DFT results

At the r2SCAN level, SrIr [P63/mmc] shows a unit cell volume (4 atoms) of 109.9 Å³.
According to HSE06, H6 Li1 Rb2 Rh1 [P-3m1] has a unit cell volume of 153.0 Å³ and a number of atoms in the cell of 10.
At the SCAN level, N4 Si2 Zr1 [Fd-3m] shows a unit cell volume of 558.4 Å³ and a number of atoms in the cell of 56.
At the r2SCAN level, Be1 Cu2 O4 [Pnma] shows a unit cell volume of 247.2 Å³, a number of atoms in the cell of 28 and a volume per atom of 8.830 Å³.
At the LDA level, ReO3-type WO3 shows a unit cell volume of 53.85 Å³ and a number of formula units Z of 1.
According to r2SCAN, Cu2 Ga1 Pt3 [Cmmm] has a unit cell volume (Z = 4) of 330.7 Å³.
According to r2SCAN, PrNdO2Cl2 [P4mm] has a unit cell volume (Z = 1) of 113.2 Å³.
According to r2SCAN, Ag1 Ru5 Sc6 [Immm] has a unit cell volume (24 atoms) of 401.8 Å³.
According to r2SCAN, Co2 Hf1 Si1 [P63/mmc] has a unit cell volume of 107.4 Å³ and a number of atoms in the cell of 8.
At the r2SCAN+U level, Ag1 Cl6 Li2 V1 [R3] shows a unit cell volume (hexagonal axes) of 617.4 Å³ and a number of atoms in the cell of 30.
At the r2SCAN level, Al1 Si1 Te3 [P-31m] shows a unit cell volume (10 atoms) of 306.0 Å³ and a volume per atom of 30.60 Å³.
According to PBEsol, Ag4 Cu1 Zn5 [P4/mmm] has a unit cell volume (Z = 1) of 145.9 Å³.
At the r2SCAN level, Be4 Ta1 V1 [P-6m2] shows a unit cell volume (12 atoms) of 127.4 Å³.
According to PBEsol, Ga2 Ir3 Zn1 [P4/mmm] has a unit cell volume of 81.45 Å³, a number of atoms in the cell of 6 and a volume per atom of 13.57 Å³.
According to r2SCAN, N36 Pd1 Ti35 [P4/mmm] has a unit cell volume (Z = 1) of 686.2 Å³.
According to r2SCAN, Ge5 Pt3 [Pnma] has a unit cell volume of 579.2 Å³, a number of formula units Z of 4 and a volume per atom of 18.10 Å³.